Crystal; Space group; Method; Remark; Result
Rb2ReF6; P-3m1; DFT-PBE; -; "unit cell volume 161.5 Å³; number of formula units Z 1"
defect chalcopyrite ZnGa2Te4; I-4; DFT-PBE; -; "unit cell volume 443.7 Å³; number of atoms in the cell 14"
Fe2CoNi2; R-3m; DFT (r2SCAN); -; "unit cell volume (hexagonal axes) 167.1 Å³; number of atoms in the cell 15"
alpha-GeTe; R3m; r2SCAN0; -; "unit cell volume (hexagonal axes, 6 atoms) 168.5 Å³; volume per atom 28.09 Å³"
YScBi2O8; P2; MACE-MPA-0 (machine-learned potential); -; "unit cell volume (12 atoms) 167.5 Å³; volume per atom 13.96 Å³"
Ti2MoCu; P4/mmm; EAM (force field); doubtful: it relaxed to a cell whose proportions differ from the given one's by over 8%; "unit cell volume 63.05 Å³; number of formula units Z 1"
Pb7SnSe8; Fm-3m; r2SCAN0; -; unit cell volume (Z = 4) 1852 Å³
ordered In0.25Ga0.75N; Cm; PET-OMAD-S+D3(BJ) (machine-learned potential); -; unit cell volume (16 atoms) 194.5 Å³
TaW2; Cmme; EAM (force field); -; unit cell volume (Z = 4) 197.8 Å³
Ti3TaMn2; P4/mmm; DFT (r2SCAN); -; unit cell volume (Z = 1) 87.33 Å³
Au2Pd2SnBi; Cmcm; DFT (r2SCAN); -; "unit cell volume (24 atoms) 480.4 Å³; volume per atom 20.02 Å³"
Ag2GeO3; Cmc21; DFT (r2SCAN); -; "unit cell volume 351.1 Å³; number of atoms in the cell 24"
SnSiAs2; I-42d; DFT-PBEsol; -; "unit cell volume 370.5 Å³; number of atoms in the cell 16"
ordered Zn0.5Cd0.5S; I-42d; vdW-DF; -; "unit cell volume 393.5 Å³; number of atoms in the cell 16; volume per atom 24.59 Å³"
Cd2P3I; C2/c; PET-OMAD-S (machine-learned potential); -; "unit cell volume 559.4 Å³; number of formula units Z 4"
Fe3PbSi2; P6/mmm; DFT (r2SCAN); -; unit cell volume (Z = 1) 90.48 Å³